Simulation summary

- La2YSnN in P4/mmm: r²SCAN+rVV10 elastic shear modulus 46.8 GPa, Young's modulus 118 GPa, Poisson's ratio σ 0.26, crystal density 6.64 g/cm3, bulk modulus under hydrostatic loading 81.6 GPa, universal anisotropy index A^U 0.40
- MnGaAlO4 in Cmcm: r²SCAN+U elastic shear modulus 52.2 GPa, Young's modulus 140 GPa, Poisson's ratio σ 0.34, crystal density 4.54 g/cm3, bulk modulus under hydrostatic loading 147 GPa, universal anisotropy index A^U 2.0
- Mn3 Ni2 O8 in R-3m: r²SCAN+U elastic shear modulus 38 GPa, Young's modulus 105 GPa
- Ca2 Cr1 Nb1 O6 in P21/c: r²SCAN+U elastic shear modulus 104 GPa, Young's modulus 262 GPa
- Mn3Fe(PO4)4 in Pm: r²SCAN+U elastic shear modulus 40.4 GPa, Young's modulus 96.8 GPa, Poisson's ratio σ 0.20, crystal density 3.62 g/cm3, bulk modulus under hydrostatic loading 53.0 GPa, universal anisotropy index A^U 1.8
- O4 Ti1 V2 in Fd-3m: r²SCAN+U elastic shear modulus 68 GPa, Young's modulus 181 GPa
- ordered Sr0.5Ca0.5SnO3 in Pmc21: r²SCAN elastic shear modulus 86.6 GPa, Young's modulus 221 GPa, Poisson's ratio σ 0.27, crystal density 5.96 g/cm3, bulk modulus under hydrostatic loading 163 GPa, universal anisotropy index A^U 0.04
- Al1 Cu6 Zn6 in Fmm2: r²SCAN elastic shear modulus 68 GPa, Young's modulus 173 GPa
- P1 Ta2 Zr1 in Cmcm: r²SCAN elastic shear modulus 106 GPa, Young's modulus 268 GPa, Poisson's ratio σ 0.26, crystal density 11.5 g/cm3, bulk modulus under hydrostatic loading 190 GPa, universal anisotropy index A^U 0.11
- Al2 Nb1 Zn1 in P4/mmm: r²SCAN elastic shear modulus 87.7 GPa, Young's modulus 216 GPa, Poisson's ratio σ 0.23, crystal density 5.76 g/cm3, bulk modulus under hydrostatic loading 135 GPa, universal anisotropy index A^U 0.23
- Sr4Zn in I4/m: r²SCAN elastic shear modulus 6.2 GPa, Young's modulus 16.2 GPa, Poisson's ratio σ 0.32, crystal density 3.09 g/cm3, bulk modulus under hydrostatic loading 14.8 GPa, universal anisotropy index A^U 13
- Fe4 Ni1 O8 Zn1 in F-43m: r²SCAN+U elastic shear modulus 60 GPa, Young's modulus 162 GPa